Simulation summary

- HoRh3B (Pm-3m): r2SCAN Raman efficiency dS/dΩ of the most intense line 0 ×10⁻⁹ per cm per sr, spectrally integrated Raman efficiency (all bands) 0 ×10⁻⁹ per cm per sr
- B2 ZrRu (Pm-3m): r2SCAN Raman efficiency dS/dΩ of the most intense line 0 ×10⁻⁹ per cm per sr, spectrally integrated Raman efficiency (all bands) 0 ×10⁻⁹ per cm per sr